With DFT-r2SCAN, we obtain for AlPt5Sc6 (space group P2/m) a spectral width of the hyperbolic regime of 0.00 eV and a mean ε2 over 800–2500 nm (interband only, no Drude term) of 30. Calculations on MoZr3 (space group P4/mmm) with DFT-r2SCAN yield a spectral width of the hyperbolic regime of 0.00 eV and a mean ε2 over 800–2500 nm (interband only, no Drude term) of 43. Calculations on ZnMoTi3 (space group Cmcm) with DFT-r2SCAN yield a spectral width of the hyperbolic regime of 0.00 eV and a mean ε2 over 800–2500 nm (interband only, no Drude term) of 54. With DFT-r2SCAN, we obtain for Ag3Au2Bi2 (space group C2/m) a spectral width of the hyperbolic regime of 0.00 eV and a mean ε2 over 800–2500 nm (interband only, no Drude term) of 51. With r2SCAN+rVV10, we obtain for YLaSr2Se4 (space group P2/m) a spectral width of the hyperbolic regime of 0.00 eV and a mean ε2 over 800–2500 nm (interband only, no Drude term) of 3.3. Calculations on InAu3Ba2 (space group Fmmm) with DFT-r2SCAN yield a spectral width of the hyperbolic regime of 0.00 eV and a mean ε2 over 800–2500 nm (interband only, no Drude term) of 25. Calculations on SrAu2Zn2In (space group P-3m1) with DFT-r2SCAN yield a spectral width of the hyperbolic regime of 0.34 eV and a mean ε2 over 800–2500 nm (interband only, no Drude term) of 22. With DFT-r2SCAN, we obtain for IrRh3V12 (space group Pmmm) a spectral width of the hyperbolic regime of 0.00 eV and a mean ε2 over 800–2500 nm (interband only, no Drude term) of 69. Calculations on IrNi2Mn (space group P4/mmm) with DFT-r2SCAN yield a spectral width of the hyperbolic regime of 0.00 eV and a mean ε2 over 800–2500 nm (interband only, no Drude term) of 45. Calculations on Zn2Au2AgSc (space group P-3m1) with DFT-r2SCAN yield a spectral width of the hyperbolic regime of 0.00 eV and a mean ε2 over 800–2500 nm (interband only, no Drude term) of 42. Calculations on Al4Pd2Sc (space group Pnma) with DFT-r2SCAN yield a spectral width of the hyperbolic regime of 0.00 eV and a mean ε2 over 800–2500 nm (interband only, no Drude term) of 37. With DFT-r2SCAN, we obtain for NiV2Ti (space group P4mm) a spectral width of the hyperbolic regime of 0.00 eV and a mean ε2 over 800–2500 nm (interband only, no Drude term) of 58.